Computed values

Compound	Symmetry	Theory	Result
AgRh2Te4	C2/m, No. 12	r2SCAN+rVV10	unit-cell volume (Z = 2) 337.0 Å³
HgPb3Se3Te	R3m, No. 160	r2SCAN+SOC	cell volume (hexagonal axes) 777.7 Å³; number of atoms in the cell 24
cubic strontium molybdenum trioxide	Pm-3m, No. 221	r2SCAN	unit-cell volume (Z = 1) 63.35 Å³
Hf2GaN	P6_3/mmc, No. 194	PET-OMat-S (machine-learned potential)	conventional cell volume 124.7 Å³; number of formula units Z 2
Li3Ga2AlO6	C2/m, No. 12	MACE-MPA-0 (machine-learned potential)	conventional cell volume 212.2 Å³; number of formula units Z 2; volume per atom 8.840 Å³
FeRh6B3	Cm, No. 8	r2SCAN	conventional cell volume (Z = 4) 456.4 Å³; volume per atom 11.41 Å³
BaSnN2	R-3m, No. 166	r2SCAN	unit cell volume (hexagonal axes, Z = 3) 191.0 Å³
LaZn2	P6/mmm, No. 191	r2SCAN	volume of the unit cell 68.37 Å³; number of formula units Z 1; volume per atom 22.79 Å³